DFT results

With Boltzmann equation in r²SCAN+U, with Hg's mass set to 112.4, we obtain for Fe2HgO4 (Fd-3m) (temperature: 300, grain: 50, mass of: Hg, mass: 112.4) an average frequency-normalised phonon broadening at 300 K from Boltzmann transport in r2SCAN+U with a modified mass for one element of 3.41 %, an off-diagonal fraction of the phonon thermal conductivity at 300 K in an r2SCAN+U BTE calculation with the mass of one atomic species changed of 13.05 %, a relative contribution of four-phonon processes to the scattering of heat-carrying modes at 300 K, from the r²SCAN+U Boltzmann transport equation with the atomic mass of one element modified of 12.6 % and a phonon mean free path at 50% cumulative lattice thermal conductivity at 300 K (BTE, r2SCAN+U, one element's mass changed) of 12.9 nm.